Computed values

With r2SCAN, we obtain for amorphous Fe0.62Ni0.05B0.33 (remark: a learned potential made the glass; this method failed its lab check) a lattice thermal conductivity κ_L at 300 K of 0.85 W/m·K. With r2SCAN, we obtain for amorphous Ni0.55Co0.34Ta0.11 (remark: a learned potential made the glass; some cells are partly ordered; this method failed its lab check) a lattice thermal conductivity κ_L at 300 K of 0.82 W/m·K. Calculations on amorphous Fe0.67Co0.12B0.21 with r2SCAN (remark: a learned potential made the glass; this method failed its lab check) yield a lattice thermal conductivity κ_L at 300 K of 0.93 W/m·K.